LiNb₂Se₄ in Pnnm by r2SCAN+D4 -> total magnetic moment per formula unit 0.00 μB
MnIrP8 in C2/c by GGA-PBEsol -> net moment per formula unit 0.00 μB
HoRu₃B₂ in P6/mmm by r²SCAN (remark: 4f moments left out) -> magnetic moment 0.00 μB/formula unit
Mg₂Ni₃GaO₈ in C2/m by r²SCAN (remark: the magnetic order is undecided) -> magnetic moment 3.00 μB per formula unit
KLiSiS₃ in P2₁/c by r²SCAN -> magnetic moment per formula unit 0.00 μB
CoScZrO₅ in P1̄ by r2SCAN+U -> net moment 0.00 μB/formula unit
Zr₂CoAsP in P6₃/mmc by GGA-PBE -> total moment μ_tot 0.5 μB per formula unit
MnFe₂Co in C2/m by GGA-PBEsol (remark: another spin order may be lower) -> net moment per formula unit 8.33 μB
La6CoBi2 in P21/c by r²SCAN -> total spin moment per formula unit 2.98 μB
RuIr₂Zn₉ in R3̄m by r²SCAN (remark: the magnetic order is undecided) -> magnetic moment 0.16 μB/formula unit
KAlWO5 in P-3m1 by r²SCAN -> magnetic moment per formula unit 0.00 μB
Cu₂NiWS₅ in P4̄2₁m by r2SCAN+rVV10 -> total magnetic moment 0.00 μB per formula unit